Q: What does DFT (r2SCAN) give for TaCo3In2 (P4/mmm) (remark: metallic, and in good metals electrons carry most of the heat)?
A: The K/G is 1.97, the longitudinal elastic wave velocity (v_l) is 4.83 km/s, the transverse sound velocity is 2.66 km/s, the Debye sound velocity v_D is 2.96 km/s, the Debye temperature θ_D is 358 K and the minimum lattice thermal conductivity is 0.93 W m⁻¹ K⁻¹.

Q: What does DFT (r2SCAN) give for Y2Ni4GaGe3 (P-4m2, #115) (remark: metallic, and in good metals electrons carry most of the heat)?
A: The K/G is 2.43, the longitudinal elastic wave velocity (v_l) is 5.29 km/s, the transverse sound velocity is 2.73 km/s, the Debye sound velocity v_D is 3.05 km/s, the Debye temperature θ_D is 363 K and the minimum lattice thermal conductivity is 0.95 W m⁻¹ K⁻¹.

Task: estimate the DFT (r2SCAN) result for MgGaON (Pca2_1, #29).
Answer: K/G 2.09, longitudinal elastic wave velocity (v_l) 7.57 km/s, transverse sound velocity 4.10 km/s, Debye sound velocity v_D 4.57 km/s, Debye temperature θ_D 599 K and minimum lattice thermal conductivity 1.7 W m⁻¹ K⁻¹

Q: What does DFT (r2SCAN) give for LaAg2Al5 (Immm, #71) (remark: metallic, and in good metals electrons carry most of the heat)?
A: The K/G is 1.98, the longitudinal elastic wave velocity (v_l) is 5.29 km/s, the transverse sound velocity is 2.91 km/s, the Debye sound velocity v_D is 3.24 km/s, the Debye temperature θ_D is 358 K and the minimum lattice thermal conductivity is 0.85 W m⁻¹ K⁻¹.

Task: estimate the r2SCAN+U result for pyrochlore Tm2Mn2O7.
Answer: K/G 1.69, longitudinal elastic wave velocity (v_l) 7.02 km/s, transverse sound velocity 4.04 km/s, Debye sound velocity v_D 4.48 km/s, Debye temperature θ_D 605 K and minimum lattice thermal conductivity 1.7 W m⁻¹ K⁻¹

Task: estimate the DFT (r2SCAN) result for FeRuP4 (P2/m, #10).
Answer: K/G 1.21, longitudinal elastic wave velocity (v_l) 8.41 km/s, transverse sound velocity 5.27 km/s, Debye sound velocity v_D 5.80 km/s, Debye temperature θ_D 723 K and minimum lattice thermal conductivity 1.8 W m⁻¹ K⁻¹

Q: What does DFT (r2SCAN) give for Y4Rh7As6 (Im-3m, #229) (remark: metallic, and in good metals electrons carry most of the heat)?
A: The K/G is 2.31, the longitudinal elastic wave velocity (v_l) is 5.19 km/s, the transverse sound velocity is 2.72 km/s, the Debye sound velocity v_D is 3.04 km/s, the Debye temperature θ_D is 351 K and the minimum lattice thermal conductivity is 0.89 W m⁻¹ K⁻¹.

Q: What does DFT (r2SCAN) give for Co4PdAl5 (P4/mmm, #123) (remark: metallic, and in good metals electrons carry most of the heat)?
A: The K/G is 1.64, the longitudinal elastic wave velocity (v_l) is 6.96 km/s, the transverse sound velocity is 4.04 km/s, the Debye sound velocity v_D is 4.48 km/s, the Debye temperature θ_D is 583 K and the minimum lattice thermal conductivity is 1.6 W m⁻¹ K⁻¹.

Task: estimate the DFT (r2SCAN) result for ordered Hf0.5Zr2.5Si2 (P4/m, #83) (remark: metallic, and in good metals electrons carry most of the heat).
Answer: K/G 1.44, longitudinal elastic wave velocity (v_l) 6.36 km/s, transverse sound velocity 3.82 km/s, Debye sound velocity v_D 4.23 km/s, Debye temperature θ_D 475 K and minimum lattice thermal conductivity 1.1 W m⁻¹ K⁻¹

Task: estimate the DFT (r2SCAN) result for Ti2NiRu (P4/mmm) (remark: metallic, and in good metals electrons carry most of the heat).
Answer: K/G 2.52, longitudinal elastic wave velocity (v_l) 6.24 km/s, transverse sound velocity 3.18 km/s, Debye sound velocity v_D 3.56 km/s, Debye temperature θ_D 440 K and minimum lattice thermal conductivity 1.2 W m⁻¹ K⁻¹

Task: estimate the r2SCAN+U result for MgFeTi(PO4)3 (R3c, #161).
Answer: K/G 2.13, longitudinal elastic wave velocity (v_l) 8.40 km/s, transverse sound velocity 4.52 km/s, Debye sound velocity v_D 5.04 km/s, Debye temperature θ_D 655 K and minimum lattice thermal conductivity 1.8 W m⁻¹ K⁻¹

Q: What does DFT (r2SCAN) give for Ru5Al4Si (P4/mmm, #123) (remark: metallic, and in good metals electrons carry most of the heat)?
A: The K/G is 1.90, the longitudinal elastic wave velocity (v_l) is 6.98 km/s, the transverse sound velocity is 3.88 km/s, the Debye sound velocity v_D is 4.32 km/s, the Debye temperature θ_D is 547 K and the minimum lattice thermal conductivity is 1.5 W m⁻¹ K⁻¹.